First-principles data

1. triclinic WMo2Te2O15 (P1, no. 1): HSE06 volume of the unit cell (Z = 2) 501.6 Å³
2. tetragonal LaNiO2 (lanthanum nickel oxide) (P4/mmm, no. 123): vdW-DF3-opt2 volume of the conventional unit cell (Z = 1) 51.80 Å³
3. ruthenium (Ru): PW91 unit-cell volume (2 atoms) 27.62 Å³
4. Sr3CoRu2O9 (P-3m1): r²SCAN+U unit cell volume (15 atoms) 183.2 Å³, volume per atom 12.21 Å³
5. monoclinic Ga4AlN3As2 (Cm, no. 8): r2SCAN conventional cell volume (20 atoms) 299.2 Å³
6. monoclinic intermetallic SrMg2Bi2 (C2/m, no. 12): r²SCAN+D4 cell volume V (10 atoms) 316.2 Å³
7. monoclinic Na2AuCuSe2 (sodium gold copper selenide) (C2/m, no. 12): PET-OMAD-S+D3(BJ) (machine-learned potential) volume of the conventional unit cell 271.0 Å³, number of formula units Z 2, volume per atom 22.58 Å³
8. tetragonal Al2SiS (I-42d, no. 122): MS-PBEl unit cell volume (Z = 4) 351.8 Å³
9. Sr2BiSbO6 (R-3): PBEsol cell volume V (hexagonal axes, 30 atoms) 441.7 Å³
10. tetragonal Ac4SeS3Br4 (I-42m, no. 121): PET-OMat-S (machine-learned potential) unit cell volume (24 atoms) 789.5 Å³, volume per atom 32.89 Å³
11. tetragonal InAl4Sb5 (indium aluminum antimonide) (I-4, no. 82): r2SCAN unit cell volume 609.6 Å³, number of formula units Z 2, volume per atom 30.48 Å³
12. trigonal Li2BaMgAsPO8 (P3, no. 143): PBEsol conventional cell volume 162.2 Å³, number of atoms in the cell 14